* TaMnRhPt (Pmmm), spins 120° spiral: DFT-LDA largest spin moment on one atom 1.849 μB
* Cs₃RbRhO₄ (Cm), +1.8% shear strain between [010] and [100]: GGA-PBEsol largest spin moment on one atom 1.525 μB, energy relative to the unstrained cell 0.246 meV/atom, shear stress 0.196 GPa
* BaMnSO (P2₁/m): AK13 largest spin moment on one atom 4.329 μB
* Li₃CeSb₂ (P3̄m1), (101̄0) face, 3.9 Å film: HSE largest spin moment on one atom 0.999 μB
* CuTa₂O₆ (copper(II) tantalate) (P1̄), (1 0 0) face, 3.6 Å film: HSE (remark: not the ground state) largest spin moment on one atom 0.763 μB
* RbCrSnSe4 (Pm): GGA-PBEsol (remark: doubtful: the moment doesn't fit the electron count, so bands are partly filled on this k-mesh) largest spin moment on one atom 2.795 μB
* Ba₃IrO₆ (C2/m), +1.2% biaxial strain in the (010) plane: r²SCAN (remark: doubtful: two programs disagree under PBEsol) largest spin moment on one atom 1.652 μB, energy relative to the unstrained cell 2.011 meV/atom
* Ag₂TiInO₄ (C2/m), on the lattice of Ag2CrInO4: HSE largest spin moment on one atom 0.751 μB
* CrPt₅ (P4/mmm), +1% biaxial strain in the (001) plane: DFT-LDA (remark: doubtful) largest spin moment on one atom 0.002 μB
* ordered MnS₀.₇₅Se₀.₂₅ (P3m1), on the lattice of Cd4S3Se: GGA-PBEsol largest spin moment on one atom 4.430 μB
* BaSrCrSnO₆ (F4̄3m), +3% biaxial strain in the (001) plane: HSE03 largest spin moment on one atom 2.225 μB
* Fe2GeO5 (Cmcm), (001) surface, 9.4 Å film: HSE largest spin moment on one atom 4.103 μB
* KLa₂FeO₆ (R3̄): TPSSh largest spin moment on one atom 2.542 μB
* Ti₂OF₅ (Imm2), substitutional scandium impurity at the titanium site (Sc_Ti), 1 in 8: HISS (remark: doubtful: the cells may differ in a second way, such as a distortion that only some of them made, so their differences needn't come from the stated change) largest spin moment on one atom 0.781 μB
* Mg2Sc2MnS6 (C2/m), (110) surface, 5.2 Å film: GGA-PBEsol largest spin moment on one atom 4.241 μB
* ScVCr₂O₆ (R3): r2SCAN+rVV10 largest spin moment on one atom 2.517 μB